1. tetragonal intermetallic Nb₃ZnIn₂ (P4/mmm, no. 123): DFT-r2SCAN bulk modulus B0 145 GPa
2. orthorhombic BaSrZr₂O₆ (barium strontium zirconium oxide) (Amm2, no. 38), (100)-plane biaxial strain: -1%: HSE06@PBE theoretical lowest direct bandgap 5.421 eV
3. hexagonal intermetallic CaNi₂Ga (P6₃/mmc, no. 194): MACE-MPA-0 (machine-learned potential) cell volume per atom 18.3 A^3/atom
4. Ca4AgAuN2 (Amm2): DFT-r2SCAN N_3d(EF) of Ca in states/(eV·Ca atom) 0.028, N_4d(EF) of Ag in states/(eV·Ag atom) 0.004, N_5d(EF) of Au in states/(eV·Au atom) 0.005, N_2p(EF) of N in states/(eV·N atom) 0.033
5. TlCl(110)/YF₃(010): r2SCAN+rVV10 with HSE06 band edges valence-band offset (TlCl minus YF₃) 4.32 eV, conduction-band offset (TlCl minus YF₃) -3.73 eV
6. monoclinic intermetallic Sr₃Pd₃Ga₈ (C2/m, no. 12): DFT-r2SCAN ρλ product along the least favorable axis 49.0 ×10⁻¹⁶ Ω m²
7. monoclinic intermetallic Zr₂Ru₄Ga₃ (C2/m, no. 12): DFT-r2SCAN formation energy from the elements -0.54 eV per atom
8. cubic NbRhGe (niobium rhodium germanide) (F4̄3m, no. 216), antimony substitutional on germanium (Sb_Ge), Δμ at the growth limit of lowest defect ΔHf: r2SCAN with HSE06 band edges (remark: further charges may be stable) defect formation energy at mid-gap -0.07 eV